First-principles data

* Ge1 Si3 Ti2 (P2/c): PBEsol volume of the unit cell (12 atoms) 170.6 Å³, volume per atom 14.22 Å³
* Cd1 Mg3 S2 Te3 Zn1 (Cm): PBEsol volume of the unit cell 556.7 Å³, number of formula units Z 2, volume per atom 27.84 Å³
* Ta4Ti5 (I4/mmm): r2SCAN volume of the unit cell (Z = 2) 315.9 Å³
* Ge4 Se1 Sn3 Te6 (Cm): PET-MAD-S 1.6 (machine-learned potential) volume of the unit cell (Z = 2) 827.3 Å³, volume per atom 29.55 Å³
* Al3 In1 Sb4 (P-43m): HSE06+D3 volume of the unit cell (8 atoms) 234.8 Å³
* C5 Nb1 W4 (P-6m2): PBEsol volume of the unit cell (Z = 1) 104.9 Å³, volume per atom 10.49 Å³
* Hg1 S2 Sn1 (P4/mmm): MACE-MPA-0 (machine-learned potential) volume of the unit cell 93.30 Å³, number of formula units Z 1
* Ag1 F1 Ra1 S1 (P4/nmm): PET-MAD-S 1.6 (machine-learned potential) volume of the unit cell 184.7 Å³, number of formula units Z 2
* indium antimonide (InSb) (P4/nmm): vdW-DF3-opt1 volume of the unit cell (Z = 2) 112.6 Å³
* Ge2 Hf1 Pt1 (Pmn21): PET-MAD-S 1.6 (machine-learned potential) volume of the unit cell 144.1 Å³, number of atoms in the cell 8
* Hf1 Nb2 Sn1 (P21/m): r2SCAN volume of the unit cell (8 atoms) 161.3 Å³, volume per atom 20.16 Å³
* Ca1 Si1 Sr1 (Pnma): r2SCAN volume of the unit cell 362.9 Å³, number of formula units Z 4
* neodymium cuprate (Nd2CuO4) (Fmmm): PBEsol volume of the unit cell (28 atoms) 348.6 Å³
* Pb1 Te2 (I4/mcm): r2SCAN volume of the unit cell (12 atoms) 403.2 Å³
* C1 N5 Ti6 (R32): PBEsol volume of the unit cell (hexagonal axes, 36 atoms) 348.8 Å³, volume per atom 9.688 Å³
* As1 Sb1 U1 (P4/nmm): PET-OMat-S (machine-learned potential) volume of the unit cell (Z = 2) 145.3 Å³, volume per atom 24.22 Å³